Computed values

When Ag3GeTe4 in I-42m, #121 is calculated with r2SCAN+rVV10, the imaginary part of the interband dielectric function at 0.5 eV is 15, the imaginary part of the interband dielectric function at 0.75 eV is 11, the imaginary part of the interband dielectric function at 1 eV is 4.8, the imaginary part of the interband dielectric function at 1.25 eV is 4.7, the imaginary part of the interband dielectric function at 1.5 eV is 6.4 and the imaginary part of the interband dielectric function at 2 eV is 4.6.
We ran DFT (r2SCAN) on Sr2PdPt3Si4 in P-4m2, #115 and found that its imaginary part of the interband dielectric function at 0.5 eV is 51, its imaginary part of the interband dielectric function at 0.75 eV is 53, its imaginary part of the interband dielectric function at 1 eV is 45, its imaginary part of the interband dielectric function at 1.25 eV is 28, its imaginary part of the interband dielectric function at 1.5 eV is 22 and its imaginary part of the interband dielectric function at 2 eV is 12.
When Sr2Pt6BAs in I4mm, #107 is calculated with DFT (r2SCAN), the imaginary part of the interband dielectric function at 0.5 eV is 33, the imaginary part of the interband dielectric function at 0.75 eV is 36, the imaginary part of the interband dielectric function at 1 eV is 27, the imaginary part of the interband dielectric function at 1.25 eV is 27, the imaginary part of the interband dielectric function at 1.5 eV is 28 and the imaginary part of the interband dielectric function at 2 eV is 23.
We ran DFT (r2SCAN) on La2NiPd3As4 in P-4m2, #115 and found that its imaginary part of the interband dielectric function at 3 eV is 10 and its imaginary part of the interband dielectric function at 5 eV is 7.6.
We ran DFT (r2SCAN) on CrRhPd2 in P4/mmm and found that its imaginary part of the interband dielectric function at 3 eV is 12 and its imaginary part of the interband dielectric function at 5 eV is 6.7.
When Zr2CoIr3Si4 in P-4m2, #115 is calculated with DFT (r2SCAN), the imaginary part of the interband dielectric function at 3 eV is 14 and the imaginary part of the interband dielectric function at 5 eV is 8.6.
We ran DFT (r2SCAN) on TiRhPtCu in F-43m, #216 and found that its imaginary part of the interband dielectric function at 3 eV is 27 and its imaginary part of the interband dielectric function at 5 eV is 8.8.
When CuZn3Al12 in P4/mmm, #123 is calculated with DFT (r2SCAN), the imaginary part of the interband dielectric function at 3 eV is 9.7 and the imaginary part of the interband dielectric function at 5 eV is 2.1.
When Zr3VFe4 in P4/mmm, #123 is calculated with DFT (r2SCAN), the imaginary part of the interband dielectric function at 3 eV is 17 and the imaginary part of the interband dielectric function at 5 eV is 11.
When MnRh2Pt in P4/mmm is calculated with DFT (r2SCAN), the imaginary part of the interband dielectric function at 3 eV is 18 and the imaginary part of the interband dielectric function at 5 eV is 5.3.
We ran DFT (r2SCAN) on HfZrMo in I4mm and found that its imaginary part of the interband dielectric function at 3 eV is 20 and its imaginary part of the interband dielectric function at 5 eV is 11.
When Cu2Au2Zn3 in R-3m, #166 is calculated with DFT (r2SCAN), the imaginary part of the interband dielectric function at 0.5 eV is 57, the imaginary part of the interband dielectric function at 0.75 eV is 25, the imaginary part of the interband dielectric function at 1 eV is 11, the imaginary part of the interband dielectric function at 1.25 eV is 5.9, the imaginary part of the interband dielectric function at 1.5 eV is 4.5 and the imaginary part of the interband dielectric function at 2 eV is 4.8.
When La3Ni8Al in R3m is calculated with DFT (r2SCAN), the imaginary part of the interband dielectric function at 3 eV is 18 and the imaginary part of the interband dielectric function at 5 eV is 10.
We ran DFT (r2SCAN) on MgZrCo2 in P4/mmm, #123 and found that its imaginary part of the interband dielectric function at 0.5 eV is 12, its imaginary part of the interband dielectric function at 0.75 eV is 13, its imaginary part of the interband dielectric function at 1 eV is 14, its imaginary part of the interband dielectric function at 1.25 eV is 20, its imaginary part of the interband dielectric function at 1.5 eV is 25 and its imaginary part of the interband dielectric function at 2 eV is 27.
We ran DFT (r2SCAN) on LaCu4 in I-4m2, #119 and found that its imaginary part of the interband dielectric function at 0.5 eV is 130, its imaginary part of the interband dielectric function at 0.75 eV is 73, its imaginary part of the interband dielectric function at 1 eV is 47, its imaginary part of the interband dielectric function at 1.25 eV is 33, its imaginary part of the interband dielectric function at 1.5 eV is 24 and its imaginary part of the interband dielectric function at 2 eV is 13.
We ran DFT (r2SCAN) on YPt5Ge2 in Immm and found that its imaginary part of the interband dielectric function at 3 eV is 12 and its imaginary part of the interband dielectric function at 5 eV is 7.4.